When CaSc2Se4 (space group P2/m) is calculated with r²SCAN+rVV10, the constant-volume heat capacity (Cv, 50 K) is 49.0 J/(mol K), the constant-volume heat capacity (Cv, 100 K) is 112.0 J/(mol K), the constant-volume heat capacity (Cv, 200 K) is 154.0 J/(mol K), the constant-volume heat capacity (Cv, 298 K) is 164.5 J/(mol K), the constant-volume heat capacity (Cv, 600 K) is 172.2 J/(mol K) and the constant-volume heat capacity (Cv, 1000 K) is 173.6 J/(mol K). We ran r2SCAN on Zr5AgSb3 (space group P63/mcm) and found that its constant-volume heat capacity (Cv, 50 K) is 73.8 J/(mol K), its constant-volume heat capacity (Cv, 100 K) is 157.5 J/(mol K), its constant-volume heat capacity (Cv, 200 K) is 204.3 J/(mol K), its constant-volume heat capacity (Cv, 298 K) is 215.1 J/(mol K), its constant-volume heat capacity (Cv, 600 K) is 222.3 J/(mol K) and its constant-volume heat capacity (Cv, 1000 K) is 223.2 J/(mol K).